1. At1 Br3 Hf4 N4 [Fmm2, no. 42]: r2SCAN+D3(BJ) cell volume V 1073 Å³, number of atoms in the cell 48